HgZn3Te3S in Cm | DFT-r2SCAN | average electron effective mass: 0.10 m_0
hexagonal zinc metatitanate | B3LYP | calculated minimum direct band gap: 5.044 eV [lab value: band gap 3.06 eV]
BaSr3P2Br2 in Cm | r2SCAN+rVV10 | mean Ba Bader volume: 28.8 Å³ | mean Sr Bader volume: 20.8 Å³ | mean P Bader volume: 42.6 Å³ | mean Br Bader volume: 42.5 Å³
K4La3BiO8 in R-3m | DFT-HSE06 | calculated band gap in the presence of spin-orbit coupling: 3.82 eV
La₂Ir₂In in Immm | DFT-r2SCAN | volume per atom: 24 Å³/atom
double perovskite Sr₂SmBiO₆ | DFT-r2SCAN | conduction-band density-of-states effective mass: 0.57 m_0 | CB effective density of states at 300 K: 1.1e+19 cm⁻³ | energy distance from the lowest conduction band to the next: 0.26 eV | hole mass: 4.3 m_0 | m*_DOS,h: 8.8 m_0 | effective valence band density of states (300 K): 6.5e+20 cm⁻³
LaYMo₂N₆ in Pm | DFT-PBEsol (remark: doubtful) | mean electronic dielectric constant ε∞: 8.116 | long-wavelength index of refraction (isotropic average): 2.849
Sc2Mo3O12 in Pbcn, holes | r2SCAN + spin-orbit coupling (remark: The holes are so heavy that they may hop rather than move in bands, which the calculation assumes) | maximum power factor divided by relaxation time at 300 K: 5.6 ×10¹⁰ W/(m K² s)
CaSn₂S₃ in I4/mmm | r2SCAN + spin-orbit coupling (remark: The undoped crystal's own electrons and holes change the coefficient by 10 μV/K or more up to 10¹⁹ per cm³ at 600 K and up to 10¹⁹ at 900 K, and the second set's often at heavier doping and lower temperature too. Those values hang on the gap, and on giving electrons and holes the same relaxation time. r2SCAN usually makes a gap too narrow. HSE06 gives these bands a gap of 0.47 eV) | S (undoped, τ ∝ 1/DOS, 300 K): 438 μV/K | S (undoped, τ ∝ 1/DOS, 600 K): 207 μV/K | S (undoped, τ ∝ 1/DOS, 900 K): 130 μV/K
a-YSiAlON (22.8 at.% Y, 15.8 at.% Si, 2.9 at.% Al, 35.1 at.% O and 23.4 at.% N) | r2SCAN with HSE06's shift (remark: a learned potential made the glass) | calculated Tauc optical gap: 4.16 eV | refractive index at a wavelength of 633 nm: 2.022
LiCd2GaSe4 in I-4 | MACE-MPA-0 (machine-learned potential) | GH: 15.76 GPa | Hill-averaged Young's modulus: 41.26 GPa | second-order elastic constant C11: 49.72 GPa | second-order elastic constant C12: 30.92 GPa | second-order elastic constant C13: 29.22 GPa | second-order elastic constant C33: 47.08 GPa
Ta3W in Cmmm, (110) surface, ending in half a plane of TaW over 2 Ta | DFT-r2SCAN | E_vac − EF: 4.2 eV
LaCrS3 in Pnma, at 300 K | DFT-r2SCAN | phonon thermal conductivity along the a axis: 3.5 W m-1 K-1 | κL along b: 7.7 W m-1 K-1 | κL,c: 3.9 W m-1 K-1
Sr₆ScGa(BO₃)₆ in R-3 | DFT-r2SCAN | strongest IR peak position: 1208 cm^-1 | maximum IR mode intensity: 6854 km/mol | ΣI_IR: 24157 km/mol | frequency of the highest polar LO mode: 1346 cm^-1
BaZnZr₂N₄ in Cmcm | r2SCAN + spin-orbit coupling (remark: The undoped crystal's own electrons and holes change the coefficient by 10 μV/K or more up to 10¹⁹ per cm³ at 900 K, and the second set's often at heavier doping and lower temperature too. Those values hang on the gap, and on giving electrons and holes the same relaxation time. r2SCAN usually makes a gap too narrow. HSE06 gives these bands a gap of 1.49 eV) | S (undoped, τ ∝ 1/DOS, 600 K): -756 μV/K | S (undoped, τ ∝ 1/DOS, 900 K): -520 μV/K
Ca₅Zr₃F₂₂ in P2₁2₁2 | DFT-r2SCAN (remark: signs depend on the cell's orientation) | frequency-doubling coefficient d14: 0.01 pm/V